Simulation summary

Li2BeBrCl3 (R-3, No. 148) / r2SCAN / unit cell volume (hexagonal axes): 3033 Å³ / number of formula units Z: 18 / volume per atom: 24.07 Å³
La2Hf2O7 (LHO) (C2/m, No. 12) / LDA+U / unit cell volume (Z = 2): 380.1 Å³
Sr2HgPb (Fm-3m, No. 225) / r2SCAN+rVV10 / unit cell volume: 519.5 Å³ / number of atoms in the cell: 16 / volume per atom: 32.47 Å³
Cd2HgSe3 (I4/mmm, No. 139) / PBEsol / unit cell volume (12 atoms): 271.2 Å³ / volume per atom: 22.60 Å³
Zn2Sc2O5 (R3m) / r2SCAN / unit cell volume (hexagonal axes): 329.4 Å³ / number of atoms in the cell: 27 / volume per atom: 12.20 Å³
Cs2AuAs (Cmcm, No. 63) / r2SCAN / unit cell volume: 593.3 Å³ / number of atoms in the cell: 16
In4Al2AsSb5 (P3m1, No. 156) / HSE06 / unit cell volume: 383.5 Å³ / number of atoms in the cell: 12 / volume per atom: 31.96 Å³
MgInAlS4 (I-4) / r2SCAN / unit cell volume (14 atoms): 329.8 Å³
α-quartz silicon(IV) oxide / r2SCAN / unit cell volume (9 atoms): 113.8 Å³ / volume per atom: 12.64 Å³
Mg3Sc3Pt2 (P-62m) / r2SCAN / unit cell volume: 163.5 Å³ / number of formula units Z: 1 / volume per atom: 20.43 Å³
FePdS2 (P-6m2) / PBEsol / unit cell volume (4 atoms): 58.76 Å³
NaHgInCl6 (P-31c, No. 163) / r2SCAN+rVV10 / unit cell volume: 456.8 Å³ / number of formula units Z: 2
Li3BO3 (trilithium borate) (R3m, No. 160) / PBE / unit cell volume (hexagonal axes): 190.1 Å³ / number of atoms in the cell: 21
cubic perovskite potassium trifluoromanganate / HSE06 / unit cell volume: 74.55 Å³ / number of atoms in the cell: 5
PdAu5 (Cmmm, No. 65) / vdW-DF3-opt2 / unit cell volume (12 atoms): 204.0 Å³ / volume per atom: 17.00 Å³
YCuV3O8 (P3m1, No. 156) / PBE+U / unit cell volume (Z = 1): 153.9 Å³
BaSF (C2/m, No. 12) / HSE06 / unit cell volume: 275.3 Å³ / number of atoms in the cell: 12 / volume per atom: 22.94 Å³
Li3MgPd2Ge2 (P3m1, No. 156) / r2SCAN / unit cell volume (Z = 1): 130.5 Å³
MnN2S2 (P-3m1, No. 164) / rev-vdW-DF2 / unit cell volume: 91.79 Å³ / number of atoms in the cell: 5
AgCuPt (F-43m, No. 216) / EAM (force field) / unit cell volume: 191.1 Å³ / number of atoms in the cell: 12
Ta2WV (P4/mmm, No. 123) / optB88-vdW / unit cell volume: 65.75 Å³ / number of formula units Z: 1
Ta2V2GaGe (C2/m, No. 12) / r2SCAN+SOC / unit cell volume (Z = 2): 180.4 Å³
Tm2Co2Al (Immm, No. 71) / r2SCAN / unit cell volume: 178.0 Å³ / number of formula units Z: 2 / volume per atom: 17.80 Å³
HfIrAu (Cmcm, No. 63) / r2SCAN / unit cell volume (12 atoms): 212.0 Å³